Compound, Space group, Case, Functional, Remark, Result
HfO4Zr, No. 7, "vacancy–tungsten complex (V_Zr–W_Hf), alloy in an ordered configuration", hybrid DFT (HSE06), some electrons of W_Hf–v_Zr(-7) may be the host's own; W_Hf–v_Zr(-7) may not be converged; a level of W_Hf–v_Zr may be missing, magnetic moment (q = -7) 1 μ_B
β-Ga2O3, -, hafnium–carbon complex (Hf_Ga–C_O), hybrid DFT (HSE06), C_O–Hf_Ga(+5) may not be converged; the host may rearrange around C_O–Hf_Ga(+5), magnetic moment (q = +5) 0 μ_B
Si, -, nitrogen–bismuth complex (N_i–Bi_Si), hybrid DFT (HSE06), -, magnetic moment (q = +2) 0 μ_B; magnetic moment (q = +1) 1 μ_B; magnetic moment (q = 0) 0 μ_B